Ni2MnSbO6 (space group P1, No. 1)
functional: HSE
magnitude of the largest Mn magnetic moment within atomic spheres: 3.35 μB
magnitude of the largest Ni magnetic moment within atomic spheres: 1.70 μB

NiCoV4O12 (space group P1, No. 1)
functional: HSE
magnitude of the largest Co magnetic moment within atomic spheres: 2.60 μB
magnitude of the largest Ni magnetic moment within atomic spheres: 1.71 μB

Rb2MnZr3O8 (space group R3m)
functional: HSE
magnitude of the largest Mn magnetic moment within atomic spheres: 4.18 μB

ZnCrRhO4 (space group Imma, No. 74)
functional: HSE
magnitude of the largest Cr magnetic moment within atomic spheres: 2.47 μB

CsK2IrO4 (space group I4/mmm)
functional: HSE
magnitude of the largest Ir magnetic moment within atomic spheres: 0.69 μB
magnitude of the largest O magnetic moment within atomic spheres: 0.22 μB

Sr3MgMn2O7 (space group Pmm2, No. 25)
functional: HSE
magnitude of the largest Mn magnetic moment within atomic spheres: 3.79 μB

CaCu3Pt4O12 (space group Im-3, No. 204)
functional: HSE
magnitude of the largest Cu magnetic moment within atomic spheres: 0.72 μB

YbAsS (space group Pnma, No. 62)
functional: HSE
magnitude of the largest Yb magnetic moment within atomic spheres: 0.71 μB

Rb3AgMg2Br9 (space group P-3m1, No. 164)
functional: HSE
magnitude of the largest Ag magnetic moment within atomic spheres: 0.26 μB

Ba2MgFe2B2P4O18 (space group P-1)
functional: HSE
magnitude of the largest Fe magnetic moment within atomic spheres: 3.39 μB

FeSn(BO3)2 (space group P-1, No. 2)
functional: HSE
magnitude of the largest Fe magnetic moment within atomic spheres: 3.53 μB

BiNiNpO6 (space group P-31c, No. 163)
functional: HSE
magnitude of the largest Ni magnetic moment within atomic spheres: 1.69 μB

C4H12Cu3N20 (space group P-1, No. 2)
functional: HSE
magnitude of the largest Cu magnetic moment within atomic spheres: 0.67 μB

Nb3WSe2S6 (space group Imm2, No. 44)
functional: HSE
magnitude of the largest Nb magnetic moment within atomic spheres: 0.51 μB

Fe2InBr8 (space group Cm)
functional: HSE
magnitude of the largest Fe magnetic moment within atomic spheres: 3.89 μB
magnitude of the largest Br magnetic moment within atomic spheres: 0.20 μB

PbNiPdO4 (space group Imma, No. 74)
functional: HSE
magnitude of the largest Ni magnetic moment within atomic spheres: 1.72 μB